First-principles data

Calculations on a silver-on-gold substitution (Ag_Au) in HfZr2PtAu2Al3 [Amm2] (12.5% Ag-doped) with v2-sregTM yield a DOS within ~0.4 eV of E_F of 0.440 states/eV per atom.
With mBEEF, we obtain for an antimony-on-arsenic substitution (Sb_As) in HfTiAsP [P-3m1] (1 of 8 replaced) a DOS within ~0.4 eV of E_F of 0.342 states/eV per atom.
With r²SCAN+SOC, we obtain for an aluminum-on-gallium substitution (Al_Ga) (8-fold site) in MgNi4Ga3 [R-3m] (1 of 12 replaced) a DOS within ~0.4 eV of E_F of 0.471 states/eV per atom.
Calculations on neutral yttrium on the tin site (Y_Sn) in YAl4Sn [F-43m] (cell size N_atoms = 48) with HISS yield a DOS within ~0.4 eV of E_F of 0.432 states/eV per atom.
With DFT (LDA), we obtain for Pd substituting for Co (site 1 of 3) in NbWCo4 [P-3m1] (1 in 24) a DOS within ~0.4 eV of E_F of 1.494 states/eV per atom.
With v2-sregTM, we obtain for Hf3ScTi4P4 [I4mm] a DOS within ~0.4 eV of E_F of 0.542 states/eV per atom.
Calculations on Ti3B2 [P4/mbm] with MS1 yield a DOS within ~0.4 eV of E_F of 0.917 states/eV per atom.
Calculations on USi3 [Pm-3m] with LDA+SOC yield a DOS within ~0.4 eV of E_F of 0.851 states/eV per atom.
With r²SCAN+SOC, we obtain for MnMo5Ru2C4N4 [Cm] (pair in the middle configuration) a DOS within ~0.4 eV of E_F of 0.488 states/eV per atom.
With DFT-HSE06, we obtain for Y2Mn2IrRuGe4 [C222] a DOS within ~0.4 eV of E_F of 0.343 states/eV per atom, a spin polarization near the Fermi level of 23.69 %, a maximum local spin moment of 3.956 μ_B and an energy of mixing ΔE_mix (reference states: YMnRuGe2 and YMnIrGe2, both in space group I-4m2) of 1.438 meV atom⁻¹.
With DFT-r2SCAN, we obtain for V4CoNi3Si4 [Pmm2] (P = 6 GPa) a DOS within ~0.4 eV of E_F of 0.549 states/eV per atom.
With r²SCAN+rVV10, we obtain for TaMoSe3Te [Cm] a DOS within ~0.4 eV of E_F of 0.316 states/eV per atom.